DFT results

| crystal | symmetry | system | functional | theoretical bandgap [eV] |
|---|---|---|---|---|
| NbW2Mo8 | C2/m | -0.8% biaxial strain in the (010) plane | HSE06 | 0.00 |
| monoclinic Sc2Br2Cl | C2/m | - | HSE06 | 1.21 |